DFT results

r²SCAN+rVV10 gives C32H30N2O8 in P1 a nearest neighbours (H–N) of 1.02 Å, a nearest neighbours (C–H) of 1.08 Å, a nearest neighbours (C–O) of 1.22 Å, a nearest neighbours (O–N) of 1.23 Å and a nearest neighbours (C–C) of 1.36 Å. r²SCAN+rVV10 predicts that C4H7O3N in Pc has a nearest neighbours (H–N) of 1.02 Å, a nearest neighbours (H–O) of 1.02 Å, a nearest neighbours (C–H) of 1.09 Å and a nearest neighbours (C–O) of 1.22 Å. r²SCAN gives B6 Nb4 Ti1 in Cmmm a nearest neighbours (B–B) of 1.74 Å, a nearest neighbours (Nb–B) of 2.36 Å and a nearest neighbours (Ti–B) of 2.43 Å. r²SCAN gives Li2TlNpO6 in R3 a nearest neighbours (Li–O) of 1.98 Å, a nearest neighbours (Np–O) of 2.01 Å and a nearest neighbours (Tl–O) of 2.22 Å. r²SCAN+rVV10 predicts that C4H8Cl2CoO2 in C2/c has a nearest neighbours (H–C) of 1.09 Å, a nearest neighbours (C–O) of 1.44 Å, a nearest neighbours (Co–O) of 2.12 Å and a nearest neighbours (Co–Cl) of 2.40 Å. r²SCAN predicts that Eu(SO4)F in Pnma has a nearest neighbours (S–O) of 1.45 Å and a nearest neighbours (Eu–F) of 2.24 Å. r²SCAN predicts that B1 Co3 Zr1 in Pm-3m has a nearest neighbours (Co–B) of 1.93 Å and a nearest neighbours (Zr–Co) of 2.73 Å. r²SCAN gives Mg1 O20 Ru4 Sr10 in I4/m a nearest neighbours (Ru–O) of 1.87 Å, a nearest neighbours (Mg–O) of 2.00 Å and a nearest neighbours (Sr–O) of 2.39 Å. r²SCAN predicts that Ca1 Ge1 S4 Sr1 in P21/m has a nearest neighbours (Ge–S) of 2.18 Å, a nearest neighbours (Ca–S) of 2.85 Å and a nearest neighbours (Sr–S) of 2.97 Å. r²SCAN gives Co2 Fe1 in P-3m1 a nearest neighbours (Fe–Co) of 2.44 Å and a nearest neighbours (Co–Co) of 2.45 Å. r²SCAN gives Fe1 Li1 Nb1 Si1 in F-43m a nearest neighbours (Li–Nb) of 2.51 Å, a nearest neighbours (Li–Si) of 2.51 Å and a nearest neighbours (Nb–Fe) of 2.51 Å. r²SCAN gives CuGa2Se4 in P-42m a nearest neighbours (Cu–Se) of 2.40 Å and a nearest neighbours (Ga–Se) of 2.42 Å.